Calculated properties

| crystal | symmetry | functional | remark | result |
|---|---|---|---|---|
| ScTiRu2 | P4/mmm, tetragonal | r²SCAN | - | cell volume 61.24 Å³; number of formula units Z 1; volume per atom 15.31 Å³ |
| monoclinic Li2TiO3 | - | rigid-ion Morse (force field) | - | cell volume (Z = 8) 437.4 Å³; volume per atom 9.113 Å³ |
| Na4Sn3F10 | C2/c, monoclinic | r²SCAN | - | cell volume 1171 Å³; number of formula units Z 4 |
| ZrAuAg2 | I-4m2 | EAM (force field) | doubtful: it relaxed to a cell whose proportions differ from the given one's by over 8% | cell volume 148.8 Å³; number of atoms in the cell 8 |
| L10 MnPd | P4/mmm, tetragonal | OFR2 | not the ground state | cell volume (2 atoms) 29.26 Å³ |
| In4GaN5 | I-4 | PET-OMat-S+D3(BJ) (machine-learned potential) | - | cell volume 296.2 Å³; number of formula units Z 2 |
| HfVN2 | P-6m2, hexagonal | PET-OMat-S (machine-learned potential) | - | cell volume (4 atoms) 40.47 Å³ |
| KUSiO5 | C2/c, monoclinic | r2SCAN+U | - | cell volume 484.5 Å³; number of atoms in the cell 32; volume per atom 15.14 Å³ |